Calculated properties

Formula, Symmetry, Case, Functional, Remark, Result
(NH4)2VOF4·H2O, "P2_1/c, monoclinic", -, r2SCAN+U+rVV10, -, width of the fully spin-polarized energy window below the VBM 2.64 eV; opposite-spin conduction band edge above the CBM 0.76 eV
Ba4Tb8Rh14Ir9, P2/m, -, DFT-r2SCAN, -, ΔE_f -0.64 eV/atom
Sr2Zn4GeSi3, "P-4m2, tetragonal", "neutral silicon antisite on the zinc site (site 3 of 3), relative to the pure elements, supercell of 30 atoms", DFT-r2SCAN, -, defect formation energy 0.72 eV
Bi2Se, "P-3m1, trigonal", -, r2SCAN+rVV10, -, ΔE_f -0.18 eV/atom
ordered Hf0.75Zr0.25Nb2, "R3m, rhombohedral", -, DFT-r2SCAN, -, saturation magnetization 0.066 T; spin polarization P at the Fermi energy -13 %
Al5InAs6, "P-31m, trigonal", "[1-100] axis strained by -3%, remaining dimensions unchanged", DFT-r2SCAN, -, minimum optical phonon frequency ω_min at the Γ point (imaginary modes negative) 59.22 cm^-1
Bi2CuO4, I4/mmm, -, DFT-r2SCAN, -, magnitude of m_s(Cu) with SOC 0.49 μ_B
Pd3PtAl4, "R3, rhombohedral", -, DFT-r2SCAN, -, width of the hyperbolic frequency range 0.00 eV; average interband contribution to Im(ε) in the 800–2500 nm range 31
C9H13N4NdO9, "P-1, triclinic", -, r2SCAN+rVV10, 4f levels left out, calculated energy gap 3.25 eV
indium gallium zinc oxide, "P2/m, monoclinic", "lithium substitutional on zinc next to an indium vacancy, modeled as an ordered alloy", DFT-HSE06, Li_Zn–v_In(+1) can rearrange into a lower defect; the host may rearrange around Li_Zn–v_In(+1); a lower state of Li_Zn–v_In(+1) may be missing; Li_Zn–v_In can rearrange into a lower defect; shallow levels aren't counted, highest stable q 1 e
Cu2CoI4, "Fmm2, orthorhombic", -, DFT-PBEsol, doubtful: the gap is so narrow that the bands may be inverted, conduction-band effective mass 1.30 m_e
BaSrCu2Ga2, "P-3m1, trigonal", -, LDA+SOC, -, density of states within about 0.2 eV of the Fermi energy 0.940 states/eV per atom
LiNdGeO4, "Pbcn, orthorhombic", 300 K, DFT-r2SCAN, -, κ_L along a 5.3 W/m-K; lattice thermal conductivity along [010] 4.0 W/m-K; κ_ph ∥ c 4.5 W/m-K
Cu3InFe2S6, "C2, monoclinic", -, PET-OMat-S (machine-learned potential), not the ground state, Voigt–Reuss–Hill shear modulus 23.11 GPa; E_Hill 60.94 GPa; highest phonon frequency at q = 0 for the cell used in the calculation 322.9 cm^-1; mixing energy relative to CuInS2 and CuFeS2 in the P-4m2 structure 1.107 meV per atom; Poisson's ratio from the Hill-averaged bulk and shear moduli 0.318; aggregate compressional wave velocity V_P 4.451 km s⁻¹
Al2GeO4(OH)2, C2/c, -, DFT-HSE06, -, ε_∞ 2.89; RI 1.70; linear birefringence 0.030; reflectivity below the band gap 0.067; electronic contribution to the polarizability 9.03 Å³ per formula unit
C14 TiZn2, "P6_3/mmc, hexagonal", (11-23) surface, DFT-r2SCAN, -, specific surface energy 1.84 J m⁻²